DFT results

Formula	Symmetry	Functional	States at Fermi level with spin-orbit coupling [per eV per atom]
InPt3Nb12	Pmmm	r²SCAN	1.13